First-principles data

Within DFT (r2SCAN), Ba2PtSn2 (C2/m) is found to have a Fermi-level DOS including spin-orbit effects of 0.51 per eV per atom.

TmPdSn (Pnma) was studied in DFT (r2SCAN), where its Fermi-level DOS including spin-orbit effects equals 0.39 per eV per atom.

ThPdIn (P-62m) was studied in DFT (r2SCAN), where its Fermi-level DOS including spin-orbit effects equals 0.48 per eV per atom.

Within DFT (r2SCAN), LaYPdAu (Amm2) is found to have a Fermi-level DOS including spin-orbit effects of 0.64 per eV per atom.

Sr3Au9Sn2 (Immm) was studied in DFT (r2SCAN), where its Fermi-level DOS including spin-orbit effects equals 0.30 per eV per atom.

Sr2Au3Ga (Pmm2) was studied in DFT (r2SCAN), where its Fermi-level DOS including spin-orbit effects equals 0.53 per eV per atom.

CaMg2Au8 (C2/m) was studied in DFT (r2SCAN), where its Fermi-level DOS including spin-orbit effects equals 0.24 per eV per atom.

Within DFT (r2SCAN), TaNiPt (Ama2) is found to have a Fermi-level DOS including spin-orbit effects of 0.39 per eV per atom and a cohesive energy per atom with spin-orbit coupling (SOC) of 6.33 eV per atom.

CaPdPtSi2 (I-4m2) was studied in DFT (r2SCAN), where its Fermi-level DOS including spin-orbit effects equals 0.49 per eV per atom.

Ba2Zn3AlSn4 (P-4m2) was studied in DFT (r2SCAN), where its Fermi-level DOS including spin-orbit effects equals 0.20 per eV per atom.

Within r2SCAN+rVV10, RbTl2ZrI8 (P-1) is found to have a Fermi-level DOS including spin-orbit effects of 0.04 per eV per atom.

Within DFT (r2SCAN), Nb2CuSn (P4/mmm) is found to have a Fermi-level DOS including spin-orbit effects of 0.42 per eV per atom.

Ba3Ge2Bi3 (C2/m) was studied in r2SCAN+rVV10, where its Fermi-level DOS including spin-orbit effects equals 0.37 per eV per atom.

Within DFT (r2SCAN), Ba2Rh6SnAs (R-3) is found to have a Fermi-level DOS including spin-orbit effects of 0.97 per eV per atom.

Within DFT (r2SCAN), Ti2FeNiPt2Ga2 (P-4m2) is found to have a Fermi-level DOS including spin-orbit effects of 0.48 per eV per atom.

LaPtAl5 (P4/mmm) was studied in DFT (r2SCAN), where its Fermi-level DOS including spin-orbit effects equals 0.38 per eV per atom and its cohesive energy per atom with spin-orbit coupling (SOC) equals 4.47 eV per atom.

TlMn3Se5 (C2/m) was studied in DFT (r2SCAN), where its Fermi-level DOS including spin-orbit effects equals 0.40 per eV per atom.

Within DFT (r2SCAN), Y3Ru2Sn7 (Cmmm) is found to have a Fermi-level DOS including spin-orbit effects of 0.55 per eV per atom.

Within DFT (r2SCAN), Cr3PtP4 (Pm) is found to have a Fermi-level DOS including spin-orbit effects of 0.41 per eV per atom and a cohesive energy per atom with spin-orbit coupling (SOC) of 4.14 eV per atom.

NiRh5Ir6 (Immm) was studied in DFT (r2SCAN), where its Fermi-level DOS including spin-orbit effects equals 1.14 per eV per atom and its cohesive energy per atom with spin-orbit coupling (SOC) equals 5.77 eV per atom.

Hf4VN4 (I4/m) was studied in DFT (r2SCAN), where its Fermi-level DOS including spin-orbit effects equals 0.29 per eV per atom and its cohesive energy per atom with spin-orbit coupling (SOC) equals 6.94 eV per atom.

Within DFT (r2SCAN), BiAm3O3 (C2/m) is found to have a Fermi-level DOS including spin-orbit effects of 0.76 per eV per atom.

Within DFT (r2SCAN), LaNiAuGe2 (P4/nmm) is found to have a Fermi-level DOS including spin-orbit effects of 0.36 per eV per atom.

SrPtAgGa2 (P4/nmm) was studied in DFT (r2SCAN), where its Fermi-level DOS including spin-orbit effects equals 0.49 per eV per atom.

Fe2Ru2Ir5 (C2/m) was studied in DFT (r2SCAN), where its Fermi-level DOS including spin-orbit effects equals 0.77 per eV per atom and its cohesive energy per atom with spin-orbit coupling (SOC) equals 5.96 eV per atom.

Within DFT (r2SCAN), AcPaPt2Ge2 (P-3m1) is found to have a Fermi-level DOS including spin-orbit effects of 0.19 per eV per atom.

Ca2PtAlO6 (P2_1/c) was studied in DFT (r2SCAN), where its Fermi-level DOS including spin-orbit effects equals 0.41 per eV per atom and its cohesive energy per atom with spin-orbit coupling (SOC) equals 5.38 eV per atom.

Cs3Sn2I9 (P-3m1) was studied in r2SCAN+rVV10, where its Fermi-level DOS including spin-orbit effects equals 0.06 per eV per atom.